With r²SCAN+rVV10, we obtain for LiSbS (P21/m) a unit cell volume of 137.8 Å³ and a number of formula units Z of 2.

Calculations on cubic gold diantimonide (Fm-3m, No. 225) with r2SCAN yield a volume of the unit cell (Z = 4) of 319.9 Å³.

Calculations on monoclinic AlGaInAs3 (Cm, No. 8) with PBEsol yield a cell volume of 294.4 Å³, a number of formula units Z of 2 and a volume per atom of 24.53 Å³.

With r2SCAN, we obtain for LiCu3Cd6Ga4S14 (C2) a volume of the conventional unit cell (Z = 2) of 1210 Å³ and a volume per atom of 21.60 Å³.

With rev-vdW-DF2, we obtain for NbOBr2 (C2) a conventional cell volume (16 atoms) of 366.8 Å³.

With r2SCAN, we obtain for monoclinic Ga7Pd4La3 (C2/m, No. 12) a volume of the unit cell (28 atoms) of 551.0 Å³ and a volume per atom of 19.68 Å³.

With LDA, we obtain for PbFCl-type LaSeF (P4/nmm) a conventional cell volume (6 atoms) of 116.3 Å³.

With HSE06, we obtain for monoclinic ZrSi2O6 (C2/c, No. 15) a unit-cell volume (Z = 4) of 463.7 Å³.

With r2SCAN, we obtain for trigonal Cu3RbS2 (P-3m1, No. 164) a unit cell volume (6 atoms) of 149.9 Å³ and a volume per atom of 24.99 Å³.

With r2SCAN, we obtain for tetragonal RuMn2P (P4/mmm, No. 123) a cell volume of 51.60 Å³, a number of formula units Z of 1 and a volume per atom of 12.90 Å³.

With PBE, we obtain for cubic IrLiK2O6 (Fm-3m, No. 225) a unit cell volume (Z = 4) of 537.2 Å³.

Calculations on HfZr2SiC4 (P3m1) with r2SCAN yield a cell volume of 118.6 Å³ and a number of formula units Z of 1.

Calculations on NiRh3Pt4 (I4/mmm) with r2SCAN yield a volume of the conventional unit cell (16 atoms) of 228.2 Å³ and a volume per atom of 14.26 Å³.

With PBE, we obtain for cubic antiperovskite Ca3NBi a conventional cell volume (Z = 1) of 118.3 Å³.

With PBE, we obtain for rhombohedral ordered Mg0.4Zn0.6O (R3m, No. 160) a unit cell volume (hexagonal axes, 30 atoms) of 369.2 Å³ and a volume per atom of 12.31 Å³.

With MACE-MPA-0 (machine-learned potential), we obtain for Pb2SnZrO6 (P4/mmm) a unit-cell volume (10 atoms) of 144.3 Å³.

With WC, we obtain for CaZrIrAl (F-43m) a cell volume V (16 atoms) of 285.4 Å³ and a volume per atom of 17.84 Å³.

Calculations on tetragonal Ga4Au3Ca2Ge (P-4m2, No. 115) with r2SCAN yield a cell volume V of 201.4 Å³ and a number of atoms in the cell of 10.

With r2SCAN, we obtain for triclinic ordered Zn0.5Cd0.5SnAs2 (P1, No. 1) a unit cell volume (24 atoms) of 642.8 Å³.

Calculations on monoclinic CdCu2GeS3Se (Cm, No. 8) with PBEsol yield a volume of the conventional unit cell (16 atoms) of 321.7 Å³ and a volume per atom of 20.11 Å³.

Calculations on monoclinic yttrium nickelate with r²SCAN+U yield a unit-cell volume (Z = 4) of 212.0 Å³.

With PBE, we obtain for ZrSn3S8 (R-3m) a unit-cell volume (hexagonal axes) of 881.9 Å³ and a number of atoms in the cell of 36.

With r2SCAN, we obtain for trigonal Pt2IrTi3Si3 (P3m1, No. 156) a unit cell volume of 153.5 Å³ and a number of atoms in the cell of 9.

Calculations on Cd4S3Se (P3m1) with vdW-DF-cx yield a cell volume of 205.0 Å³ and a number of formula units Z of 1.

With PBEsol, we obtain for orthorhombic V2Hf2SiGe (Cmcm, No. 63) (remark: doubtful: it relaxed to a cell whose proportions differ from the given one's by over 8%) a unit cell volume of 379.7 Å³, a number of formula units Z of 4 and a volume per atom of 15.82 Å³.

With r2SCAN, we obtain for rhombohedral TlNi3KS2 (R-3m, No. 166) a unit cell volume (hexagonal axes, Z = 3) of 447.3 Å³.

With PET-OMat-S (machine-learned potential), we obtain for rhombohedral Ni2PtFe4 (R-3m, No. 166) a cell volume (hexagonal axes) of 258.9 Å³ and a number of formula units Z of 3.

Calculations on rhombohedral SnHgPb2Se4 (R-3m, No. 166) with HSE06 yield a unit cell volume (hexagonal axes, Z = 3) of 654.5 Å³ and a volume per atom of 27.27 Å³.

Calculations on HgSiNAs (P3m1) with PET-OMAD-S (machine-learned potential) yield a cell volume V of 73.72 Å³ and a number of atoms in the cell of 4.

With r²SCAN+rVV10, we obtain for triclinic CTeO5 (P-1, No. 2) a cell volume (Z = 2) of 172.6 Å³.

Calculations on hexagonal GaMg2 (P-62m, No. 189) with TM yield a unit cell volume (Z = 3) of 173.9 Å³ and a volume per atom of 19.32 Å³.

Calculations on 3R-copper indium oxide with PET-OMAD-S (machine-learned potential) yield a cell volume (hexagonal axes) of 163.8 Å³ and a number of atoms in the cell of 12.